DFT results

CaSc$_9$ZrO$_{15}$(BO$_3$) (P6$_3$/m, no. 176) by r2SCAN meta-GGA → shear modulus μ 78 GPa, Young's modulus 203 GPa
TbIrGe$_2$ (Immm, no. 71) by r2SCAN meta-GGA → ε″ (interband, 0.5 eV) 47, ε″ (interband, 0.75 eV) 27, ε″ (interband, 1 eV) 24, ε″ (interband, 1.25 eV) 19, ε″ (interband, 1.5 eV) 15, ε″ (interband, 2 eV) 14
farringtonite-type Co$_3$(PO$_4$)$_2$ by r²SCAN+U → net spin moment 0.00 μB per atom
Sc4RuIr2Sn (R-3m) by r2SCAN meta-GGA → formation energy -0.85 eV per atom